Simulation summary

compound & functional & remark & result \\
\hline
Amm2 KNbO3(010) on F-43m CdS(110) & r2SCAN+rVV10 & - & interface separation energy 0.931 J m⁻²; shortest distance across the interface 2.55 angstrom; interfacial dipole shift -0.443 eV \\
Cu(001) on a GaN(11$\bar{2}$0) substrate & r2SCAN+rVV10 & this method failed its lab check & work of interfacial separation per unit area 1.87 J m⁻²; W$_{adh}$ (upper limit 2 × metal surface energy) 1.87 J m⁻²; θ$_{c}$ 94 degrees \\
monoclinic AlGa$_{3}$N$_{4}$(010) [wurtzite (11-20)]/rhombohedral BaTiO$_{3}$(11$\bar{2}$0) & r2SCAN+rVV10 & - & interface separation energy 1.45 J m⁻²; shortest distance across the interface 1.78 angstrom; interfacial dipole shift 1.08 eV \\
Pt(001) on ZrO2(110) (polar orthorhombic hafnia structure) & r2SCAN+rVV10 & this method failed a lab check: a work of adhesion's change between two substrates & work of interfacial separation per unit area 1.68 J m⁻²; W$_{adh}$ (upper limit 2 × metal surface energy) 1.68 J m⁻²; θ$_{c}$ 109 degrees \\
cubic ZrCoBi(110)/cubic MgO(100) & r2SCAN+rVV10 & - & interface separation energy 0.70 J m⁻²; shortest distance across the interface 2.48 angstrom; interfacial dipole shift 1.81 eV \\
Pm-3m SrTl(100) on Fm-3m TaN(100) & r2SCAN+rVV10 & - & interface separation energy 1.33 J m⁻²; shortest distance across the interface 2.55 angstrom; ΔΦ (SrTl relative to TaN) 0.872 eV \\
monoclinic MoO$_{2}$(100)/hexagonal WC(11$\bar{2}$0) & r2SCAN+rVV10 & - & interface separation energy 3.11 J m⁻²; shortest distance across the interface 1.96 angstrom; ΔΦ (MoO$_{2}$ relative to WC) -0.438 eV \\
Fd-3m La2Zr2O7(110) on Fd-3m Bi2Sn2O7(110) & r2SCAN+rVV10 & - & interface separation energy 2.59 J m⁻²; shortest distance across the interface 2.04 angstrom; interfacial dipole shift -1.22 eV \\